tetragonal NiAl4Ge in No. 123 by PET-OMat-S (machine-learned potential) => conventional cell volume (Z = 1) 102.2 Å³
Cu2HgSiTe4 in Pmn21 by GGA-PBEsol => conventional cell volume 439.5 Å³, number of formula units Z 2
wurtzite-derived Zn3MoN4 by r2SCANh => conventional cell volume (Z = 2) 193.0 Å³
monoclinic In2AlClF4 in No. 3 by r2SCAN+rVV10 => conventional cell volume (8 atoms) 136.6 Å³, volume per atom 17.07 Å³
Ta2SiC in P4/mmm by GGA-PBE => conventional cell volume (4 atoms) 56.59 Å³
orthorhombic NaAgSb2 in No. 63 by r2SCAN+rVV10 => conventional cell volume 431.5 Å³, number of formula units Z 4, volume per atom 26.97 Å³
trigonal HfTaNbC3 in No. 156 by MACE-MPA-0 (machine-learned potential) => conventional cell volume 69.82 Å³, number of atoms in the cell 6
Zn2Ge2C3 in R3m by GGA-PBE => conventional cell volume (hexagonal axes) 265.8 Å³, number of atoms in the cell 21
orthorhombic Ca3B7C13 in No. 25 by GGA-PBEsol => conventional cell volume 262.7 Å³, number of formula units Z 1
cubic ScRh2Pb in No. 225 by GGA-PBEsol => conventional cell volume 269.0 Å³, number of atoms in the cell 16, volume per atom 16.81 Å³
orthorhombic MgPbSe2 in No. 31 by GGA-PBEsol => conventional cell volume 209.3 Å³, number of formula units Z 2
monoclinic InSbS2Se in No. 11 by HSE06+D3(BJ) => conventional cell volume (Z = 2) 244.8 Å³